Computed values

Formula & Space group & Method & Result \\
\hline
BaAuAl2Sn & I4mm & r2SCAN & real part of the relative permittivity at 633 nm 6.4; imaginary part of the dielectric function at 633 nm 28 \\
EuPdP & P63/mmc & r2SCAN & real part of the relative permittivity at 633 nm 1.5; imaginary part of the dielectric function at 633 nm 10 \\
SrAu$_{5}$In & I-4m2 & r2SCAN & real part of the relative permittivity at 633 nm -11; imaginary part of the dielectric function at 633 nm 23 \\
Sr$_{2}$ScMg$_{3}$Sn$_{4}$ & P-4m2 & r2SCAN & real part of the relative permittivity at 633 nm 7.3; imaginary part of the dielectric function at 633 nm 17 \\
BiIn$_{3}$Te$_{4}$ & Immm & r2SCAN+rVV10 & imaginary part of the dielectric function at 633 nm 23 \\
Ba$_{3}$SrGa$_{3}$ & P6$_{3}$/mmc & r2SCAN & real part of the relative permittivity at 633 nm 2.9; imaginary part of the dielectric function at 633 nm 18 \\
CsRbTlBi & Imm2 & r2SCAN+rVV10 & real part of the relative permittivity at 633 nm 5.4; imaginary part of the dielectric function at 633 nm 6.5 \\
LaAuAl$_{4}$Ge$_{2}$ & R-3m & r2SCAN & real part of the relative permittivity at 633 nm 13; imaginary part of the dielectric function at 633 nm 19 \\
MgCuAl & Fmmm & r2SCAN & real part of the relative permittivity at 633 nm -15; imaginary part of the dielectric function at 633 nm 30 \\
Sr2RhPd3Sn4 & P-4m2 & r2SCAN & real part of the relative permittivity at 633 nm -9.9; imaginary part of the dielectric function at 633 nm 11 \\
Sc4PdGa2Al & R-3m & r2SCAN & real part of the relative permittivity at 633 nm 1.7; imaginary part of the dielectric function at 633 nm 18 \\
LaTe2 & P4/nmm & r2SCAN+rVV10 & real part of the relative permittivity at 633 nm 6.3; imaginary part of the dielectric function at 633 nm 3.8 \\
VPdAl2 & P4/mmm & r2SCAN & real part of the relative permittivity at 633 nm 4.3; imaginary part of the dielectric function at 633 nm 27 \\
MgZrCoRh & P4mm & r2SCAN & real part of the relative permittivity at 633 nm 0.95; imaginary part of the dielectric function at 633 nm 18 \\
Y$_{6}$CN$_{2}$S$_{2}$ & C2/m & r2SCAN & real part of the relative permittivity at 633 nm 2.6; imaginary part of the dielectric function at 633 nm 7.6 \\
BiPdTe & Pmn21 & r2SCAN+rVV10 & real part of the relative permittivity at 633 nm 0.27; imaginary part of the dielectric function at 633 nm 25 \\